Computed values

chromium titanium vanadium oxide (CrTi₂V₂O₈) (P1, triclinic), gap: own, wavelength: 193, period: 100, width: 30, height: 150 by Meep, on r2SCAN+U → ER of the wire-grid polarizer (WGP) at 193 nm 41.7 dB, WGP transmission T (λ = 193 nm) 28 %
CaDyTiNbO₄N₂ (Pc, monoclinic) by Meep, on r2SCAN with the gap of HSE06 → ER of the wire-grid polarizer (WGP) at 193 nm 50.9 dB, WGP transmission T (λ = 193 nm) 28 %